Computed values

DFT-r2SCAN predicts that Zr3SnO8 in P2 has a unit cell volume of 147.6 Å³ and a number of atoms in the cell of 12.

WC gives F6SrW in Fm-3m a volume of the conventional unit cell (32 atoms) of 663.7 Å³.

SevenNet-0 (machine-learned potential) predicts that Hf7O16Pb2 in R-3 has a conventional cell volume (hexagonal axes) of 963.1 Å³ and a number of formula units Z of 3.

DFT-r2SCAN gives InLa2Ni2 in P4/mbm a unit-cell volume (10 atoms) of 225.4 Å³.

rev-vdW-DF2 gives Bi4TeSeS in P21/m a unit cell volume of 438.0 Å³, a number of atoms in the cell of 14 and a volume per atom of 31.29 Å³.

r²SCAN+D3(BJ) gives cadmium(II) selenide (CdSe) in Fm-3m a cell volume V of 180.9 Å³ and a number of atoms in the cell of 8.

SevenNet-0 (machine-learned potential) predicts that Ni8Ti in I4/mmm has a unit cell volume of 198.6 Å³ and a number of atoms in the cell of 18.

DFT-HSE06 predicts that Be3Zn3SeTe5 in P3m1 has a unit-cell volume of 295.4 Å³, a number of formula units Z of 1 and a volume per atom of 24.61 Å³.

r²SCAN+D3(BJ) gives H2SSe3V2 in R3m a unit cell volume (hexagonal axes, Z = 6) of 693.4 Å³.

DFT-r2SCAN gives AlPtTi in P63/mmc a unit cell volume (6 atoms) of 91.92 Å³.

WC gives AsIZn2 in R3m a unit cell volume (hexagonal axes) of 320.9 Å³, a number of atoms in the cell of 12 and a volume per atom of 26.74 Å³.

DFT-r2SCAN gives Co4GeMn4Si3 in Pm a cell volume V of 147.0 Å³ and a number of formula units Z of 1.

SevenNet-l3i5 (machine-learned potential) predicts that HfO9Sr3Ti2 in P4/mmm has a unit cell volume of 194.6 Å³ and a number of formula units Z of 1.

r²SCAN+rVV10 predicts that As8B2Be3Si3 in P-4 has a volume of the unit cell (16 atoms) of 278.7 Å³.

PET-OMAD-S (machine-learned potential) gives F6IrLiRb2 in Fm-3m a unit cell volume of 557.3 Å³, a number of formula units Z of 4 and a volume per atom of 13.93 Å³.

r²SCAN+U gives cobaltous oxide (CoO) in P63/mmc a unit cell volume (Z = 2) of 38.96 Å³.